DFT results

compound  symmetry  functional  result
LiAgTeBr₆  R3, #146  optB88-vdW  unit cell volume (hexagonal axes, 27 atoms) 775.6 Å³
Eu₈Cl₁₅F  P2₁/m, #11  r²SCAN+rVV10  unit cell volume (Z = 2) 1138 Å³
W₃AsTe₅  C2/m, #12  r²SCAN+rVV10  unit cell volume 888.5 Å³; number of atoms in the cell 36
SiGe₈C  R3m, #160  SCAN+rVV10  unit cell volume (hexagonal axes, 30 atoms) 603.9 Å³
SnGe  Pm, #6  GFN1-xTB (tight binding)  unit cell volume (12 atoms) 339.2 Å³
CaRhIrSn₂  P4/nmm, #129  r2SCAN  unit cell volume 215.3 Å³; number of formula units Z 2
RbAsO2  Pbcm  PBE+D3(BJ)  unit cell volume (16 atoms) 313.0 Å³; volume per atom 19.56 Å³
TlIn2AlF6  I4/mmm  r2SCAN  unit cell volume 349.8 Å³; number of formula units Z 2
Fe₃PbSn  R3̄m, #166  SevenNet-l3i5 (machine-learned potential)  unit cell volume (hexagonal axes) 511.2 Å³; number of atoms in the cell 30; volume per atom 17.04 Å³
monoclinic CdSiO₃  -  r2SCAN  unit cell volume 763.2 Å³; number of atoms in the cell 60
SrNiAgGa  R3m, #160  r2SCAN  unit cell volume (hexagonal axes, 12 atoms) 260.5 Å³; volume per atom 21.70 Å³
HgZnSSe  P6₃mc, #186  MACE-MPA-0 (machine-learned potential)  unit cell volume 202.5 Å³; number of formula units Z 2
LaMnRuO₆  P312, #149  r²SCAN+rVV10  unit cell volume 114.3 Å³; number of formula units Z 1; volume per atom 12.70 Å³
YTeI  Pmmn, #59  rev-vdW-DF2  unit cell volume 226.2 Å³; number of atoms in the cell 6; volume per atom 37.70 Å³
Au₅Pd  R32, #155  r²SCAN+D3(BJ)-ATM+SOC  unit cell volume (hexagonal axes) 302.3 Å³; number of atoms in the cell 18
RbNa₂TaSe₄  I4̄2m, #121  AM05  unit cell volume 512.9 Å³; number of formula units Z 2; volume per atom 32.06 Å³
rock-salt SnSe  Fm-3m  r²SCAN+rVV10  unit cell volume 213.9 Å³; number of atoms in the cell 8
ScZrFeSiGe  Cm, #8  MACE-MPA-0 (machine-learned potential)  unit cell volume 330.3 Å³; number of atoms in the cell 20
KNa₂TlBr₃Cl  Pm, #6  HSE03  unit cell volume (Z = 1) 248.2 Å³
AsSbSe₃  R3m, #160  PET-OMAD-S+D3(BJ) (machine-learned potential)  unit cell volume (hexagonal axes) 342.1 Å³; number of formula units Z 3; volume per atom 22.80 Å³
KAlS₂  I4/mcm, #140  r2SCAN  unit cell volume 369.3 Å³; number of atoms in the cell 16; volume per atom 23.08 Å³
La7Mn2Al  P4/mbm  PBE  unit cell volume (Z = 2) 613.0 Å³
In3Ga2Al2P7  I-4m2  PBEsol  unit cell volume 626.1 Å³; number of atoms in the cell 28
defect chalcopyrite CdIn₂Te₄  I4̄, #82  PBEsol  unit cell volume (Z = 2) 483.1 Å³